{"formula": "Ca2InGaTe5", "sg": "Cmc21", "xc": "r2SCAN+rVV10", "magnitude of e²qQ/h at the Ga site [MHz]": 7.84, "Ga NQR frequency ν_NQR (highest line) [MHz]": 4.19}
{"formula": "Co4IrRu2Ti", "sg": "C2/m", "case": "cobalt-site zinc (Zn_Co) (site 1 of 3), 1/16 substitution", "xc": "HISS", "remark": "doubtful: the cells may be in different spin or electronic states, so their differences needn't come from the stated change", "electronic density of states near the Fermi level (within about 0.4 eV) [states/eV per atom]": 0.331, "M_tot per cell [μB]": 33.18}